GaAs0.0625P0.9375–Al0.625Ga0.375P0.9375Sb0.0625 heterointerface, pseudomorphic on GaAs0.0625P0.9375(001) by HSE06 + spin-orbit coupling => Ec(Al0.625Ga0.375P0.9375Sb0.0625) - Ec(GaAs0.0625P0.9375) -0.403 eV, Ev(GaAs0.0625P0.9375) - Ev(Al0.625Ga0.375P0.9375Sb0.0625) 0.061 eV, calculated bandgap of GaAs0.0625P0.9375 2.181 eV, calculated bandgap of Al0.625Ga0.375P0.9375Sb0.0625 1.840 eV
Zr2Pt2GaSb (zirconium platinum gallium antimonide) (space group No. 122), V_Sb center, growth conditions most conducive to defect formation by r²SCAN with HSE06 band edges (remark: further charges may be stable) => formation energy (EF = Eg/2) 3.21 eV
intermetallic Pt2ZnIn2 (space group No. 71) by r²SCAN => worst-axis ρ0λ 20.1 ×10⁻¹⁶ Ω m²
intermetallic Ti5Co2 (space group No. 15) by r²SCAN => volume 15.2 Å³ per atom
Sr4Al6PoO12 (space group No. 217) by r²SCAN => E above hull 0.0 meV/atom, cohesive energy per atom 6.03 eV atom⁻¹, ρ 3.63 g/cc, formation energy per atom including spin-orbit coupling -3.200 eV atom⁻¹
Bi2O2(SO4) (space group C2/c), Mg on Bi's site, in the growth that favours it most by r²SCAN with HSE06 band edges => formation energy (EF = Eg/2) 0.62 eV
La2C2N4ClF (space group No. 6) by PET-MAD-S 1.6 (machine-learned potential) => volume 15.3 Å³ per atom
Ca2ScF7 (calcium scandium fluoride) (space group No. 14) by r²SCAN => elastic stiffness C11 114 GPa, elastic stiffness C12 57.1 GPa, elastic stiffness C13 52.3 GPa, elastic stiffness C22 144 GPa, elastic stiffness C23 75.5 GPa, elastic stiffness C33 147 GPa
C26H10F8 (space group No. 2) by r²SCAN+rVV10 shifted to the HSE06 gap => E_onset (direct absorption, α = 1/μm) 3.19 eV, calculated optical absorption onset relative to Eg 0.02 eV, E_onset (direct absorption, α = 10/μm) 3.19 eV, optical absorption coefficient for vertical transitions at a wavelength of 589 nm 0.00 per μm, ideal solar cell efficiency for a 0.5 μm thick absorber with direct absorption only 2.8 %
Hf5C4N (space group No. 87) by HSE03 => mean density of states in a window of roughly ±0.2 eV centred on EF 0.123 states/eV per atom
amorphous Ta-Nb-Zr-La-O (cation ratio Ta:Nb:Zr:La = 66:18:11:5) by r²SCAN with HSE06's shift (remark: a learned potential made the glass) => calculated Tauc gap 4.477 eV, real part of the refractive index at 633 nm 2.108
Ga3Al2 (space group P-1) by r²SCAN => elastic stiffness C44 12.0 GPa, elastic stiffness C55 17.1 GPa, elastic stiffness C66 7.4 GPa, elastic stiffness C14 0.5 GPa, elastic stiffness C15 7.3 GPa, elastic stiffness C16 1.4 GPa